Simulation summary

Formula  Symmetry  Method  Result  experiment
zinc-blende GaN  F-43m  Boltzmann equation in r2SCAN  fraction of the phonon thermal conductivity carried by interband tunneling at 300 K (r2SCAN BTE) 1.00 %; κL,max/κL,min at 300 K (r2SCAN, BTE) 1.00; 300 K lattice thermal conductivity (LTC) in the lowest-κ direction from r2SCAN Boltzmann transport calculations 224.07 W/mK; mean relative phonon linewidth at 300 K (BTE, r2SCAN) 0.20 %; average lattice thermal conductivity at 300 K (r2SCAN) 224.07 W/mK  GaN (phase not stated): thermal conductivity = 2.1 W/(cm K) (298 K, high-quality single crystal)
BaPBiO6  No. 149  HSE06  calculated Eg 3.17 eV  -
GdNaFr2Cl6  No. 225  r2SCAN+rVV10  Nv at 300 K 7.4e+20 cm^-3; spacing between the uppermost valence band and the next one of like spin 0.00 eV; ΔE to VB top of opposite spin 0.00 eV  -
CsRbBe2As2  Cm  r2SCAN+rVV10 shifted to the HSE06 gap  refractive index at 589 nm at 30° to the c axis 2.27; RI at 589 nm (vibration direction 46° from a) 2.78; refractive index along the b axis at 589 nm 2.99  -